Computed values

With LDA, we obtain for AgCuLaY (P4mm, No. 99) a density of states within about 0.2 eV of the Fermi energy of 0.908 states/eV per atom and a Fermi-surface average of v$_F$ of 3.744 10⁵ m/s.